formula  space group  functional  result
cubic Laves phase HoPt2  -  optB86b-vdW  cell volume V 441.6 Å³; number of formula units Z 8; volume per atom 18.40 Å³
Rb2KCu3P2  R-3m  r2SCAN+rVV10  cell volume V (hexagonal axes, Z = 3) 588.7 Å³
NaAg3Ti2S6  P31m  r2SCAN+rVV10  cell volume V (Z = 1) 234.6 Å³; volume per atom 19.55 Å³
Pd4Si3Ge  Pm  PBEsol  cell volume V 118.9 Å³; number of formula units Z 1
ordered ScTe0.5Se0.5  R3m  r2SCAN  cell volume V (hexagonal axes) 272.1 Å³; number of atoms in the cell 12
Li4TiGe3B4O16  P2  r2SCAN  cell volume V (28 atoms) 284.5 Å³
TaNbW2  Fm-3m  PBEsol  cell volume V 264.0 Å³; number of formula units Z 4
CaFeO2  P-4m2  r2SCAN+U+rVV10  cell volume V 49.40 Å³; number of atoms in the cell 4
CoNiSe2  P-3m1  PBEsol  cell volume V (4 atoms) 57.47 Å³; volume per atom 14.37 Å³
Ru4Zn3Sn  I4/mmm  HSE06  cell volume V 226.1 Å³; number of atoms in the cell 16; volume per atom 14.13 Å³
hcp Cu  P63/mmc  PBEsol  cell volume V 22.55 Å³; number of atoms in the cell 2; volume per atom 11.27 Å³
Mg2Zn3O5  Pna21  HSE06  cell volume V 475.2 Å³; number of formula units Z 4